First-principles data

## tetragonal CaIn2Te4 (#97)
PET-OMAD-S (machine-learned potential) results
volume of the conventional unit cell: 454.7 Å³
number of atoms in the cell: 14
volume per atom: 32.48 Å³

## orthorhombic Ba2Au3Pb (#25)
DFT-r2SCAN results
volume of the conventional unit cell (6 atoms): 180.0 Å³

## GaAlP2 (P3m1)
SevenNet-l3i5+D3(BJ) (machine-learned potential) results
volume of the conventional unit cell: 80.79 Å³
number of formula units Z: 1

## tetragonal Sr2GaTaO6 (#87)
DFT-PBEsol results
volume of the conventional unit cell (20 atoms): 243.3 Å³
volume per atom: 12.16 Å³

## rhombohedral Y2MgP2Br2 (#160)
DFT (LDA) results
volume of the conventional unit cell (hexagonal axes, 42 atoms): 1141 Å³

## Ba24Ge7ReO40 (I-4m2)
r²SCANh results
volume of the conventional unit cell (144 atoms): 2500 Å³

## monoclinic AgSb3O6 (#10)
DFT-PBEsol results
volume of the conventional unit cell: 149.0 Å³
number of formula units Z: 1

## rhombohedral RhIn13Bi13 (#146)
r²SCAN+rVV10 results
volume of the conventional unit cell (hexagonal axes, 81 atoms): 2938 Å³
volume per atom: 36.27 Å³

## orthorhombic ordered CsMg0.5Cd0.5As0.5P0.5 (#24)
PET-MAD-S 1.6 (machine-learned potential) results
volume of the conventional unit cell (24 atoms): 726.0 Å³
volume per atom: 30.25 Å³

## monoclinic Y4FeAs4O (#7)
r²SCAN+rVV10 results
volume of the conventional unit cell: 850.0 Å³
number of formula units Z: 4

## PdAuCuSn2 (P3m1)
DFT-PBEsol results
volume of the conventional unit cell (5 atoms): 92.51 Å³

## K2SrZn2SeS3 (Cm)
DFT-r2SCAN results
volume of the conventional unit cell (18 atoms): 470.3 Å³
volume per atom: 26.13 Å³

## C16H48Ge4In2P2 (P-1)
rVV10 results
volume of the conventional unit cell: 736.1 Å³
number of atoms in the cell: 72

## YPd5Al (P4/mmm)
DFT-r2SCAN results
volume of the conventional unit cell: 117.4 Å³
number of atoms in the cell: 7

## orthorhombic WSi2 (#70)
DFT-r2SCAN results
volume of the conventional unit cell: 320.5 Å³
number of formula units Z: 8

## cubic Cs16Ag8Sc7AlBr48 (#225)
HSEsol results
volume of the conventional unit cell: 10270 Å³
number of atoms in the cell: 320